When As3PS6 (Pm) is calculated with r2SCAN+D3(BJ), the conventional cell volume (Z = 1) is 219.3 Å³ and the volume per atom is 21.93 Å³.

When LaRhGe₃ (#107) is calculated with DFT-r2SCAN, the cell volume is 198.6 Å³, the number of atoms in the cell is 10 and the volume per atom is 19.86 Å³.

We ran PET-OMAD-S (machine-learned potential) on In2Ga2PSb3 (P3m1) and found that its unit cell volume is 233.0 Å³ and its number of formula units Z is 1.

When ordered In₀.₂₅Al₀.₇₅N (#6) is calculated with MACE-MPA-0 (machine-learned potential), the conventional cell volume (8 atoms) is 94.92 Å³.

When CaAuO₂ (#12) is calculated with rVV10, the volume of the conventional unit cell (Z = 4) is 232.4 Å³.

When BaCa₄Zn (#123) is calculated with DFT-PBEsol, the unit cell volume (6 atoms) is 221.8 Å³.

When Li3VO4 (Pnma) is calculated with DFT-r2SCAN, the volume of the unit cell (Z = 4) is 343.4 Å³.

We ran MACE-MPA-0+D3(BJ) (machine-learned potential) on Y6TaNbO14 (C2/m) and found that its unit cell volume is 587.2 Å³ and its number of atoms in the cell is 44.

When LaNi₂Ga (#194) is calculated with r2SCAN+rVV10, the volume of the unit cell is 143.9 Å³, the number of atoms in the cell is 8 and the volume per atom is 17.98 Å³.

When Mo₅Ge₃ (#193) is calculated with optB88-vdW, the conventional cell volume (16 atoms) is 247.8 Å³ and the volume per atom is 15.49 Å³.

When L12 TaCo3 (Pm-3m) is calculated with PET-OMat-S (machine-learned potential), the unit cell volume is 48.05 Å³ and the number of formula units Z is 1.

When InGa₄PSb₄ (#160) is calculated with HSEsol, the conventional cell volume (hexagonal axes) is 825.5 Å³ and the number of formula units Z is 3.

When AuBiOS (#67) is calculated with DFT-r2SCAN, the unit cell volume is 295.3 Å³, the number of formula units Z is 4 and the volume per atom is 18.46 Å³.

When Ge8Sn4SeSTe10 (Cm) is calculated with MACE-MPA-0 (machine-learned potential), the conventional cell volume (48 atoms) is 1398 Å³.

We ran r2SCAN+rVV10 on Ca₂Y₃Se₆ (#12) and found that its unit cell volume (22 atoms) is 583.9 Å³.

We ran MACE-MPA-0 (machine-learned potential) on Ti₂Nb₂CN (#156) and found that its conventional cell volume is 80.22 Å³ and its number of formula units Z is 1.

When PtSi₂ (#225) is calculated with DFT-r2SCAN, the cell volume (Z = 4) is 191.6 Å³.

We ran DFT-r2SCAN on Hf₂Zr₂N₃ (#166) and found that its volume of the conventional unit cell (hexagonal axes, 21 atoms) is 283.9 Å³.

When Sr₂As₅P (#8) is calculated with DFT-r2SCAN, the cell volume V is 400.1 Å³ and the number of formula units Z is 2.

When Pd₅Pt₄ (#139) is calculated with DFT-r2SCAN, the unit cell volume is 274.0 Å³ and the number of formula units Z is 2.

When RbY₂CuS₄ (#63) is calculated with r2SCAN+rVV10, the volume of the conventional unit cell (Z = 4) is 737.6 Å³.

When LiWSbO₆ (#60) is calculated with r2SCAN+rVV10, the cell volume V is 384.5 Å³ and the number of formula units Z is 4.

We ran rVV10 on CSe₂ (#205) and found that its conventional cell volume (12 atoms) is 347.3 Å³.

When SnS₂ (#122) is calculated with DFT-r2SCAN, the conventional cell volume is 345.7 Å³ and the number of formula units Z is 4.

When MgZrNi2Sb2 (I-42d) is calculated with DFT-r2SCAN, the unit cell volume is 449.3 Å³, the number of formula units Z is 4 and the volume per atom is 18.72 Å³.

We ran MACE-MPA-0 (machine-learned potential) on WMo (#38) and found that its unit cell volume is 190.3 Å³ and its number of formula units Z is 6.

We ran DFT-HSE06 on NiRhAl₂ (#156) and found that its unit cell volume is 54.42 Å³, its number of atoms in the cell is 4 and its volume per atom is 13.60 Å³.

When CaIr₂Sn₇ (#139) is calculated with BLYP, the unit cell volume is 518.1 Å³ and the number of formula units Z is 2.

When TiZr2N3 (I4/mmm) is calculated with DFT (LDA), the conventional cell volume is 129.7 Å³ and the number of atoms in the cell is 12.

When Cu6In2SnSb (Pmm2) is calculated with DFT-PBEsol, the unit cell volume (10 atoms) is 168.1 Å³.

When TiWNi2Si2 (P21/m) is calculated with DFT-r2SCAN, the unit cell volume is 152.8 Å³ and the number of formula units Z is 2.

We ran DFT-r2SCAN on LaPtSi (#109) and found that its conventional cell volume is 266.5 Å³ and its number of atoms in the cell is 12.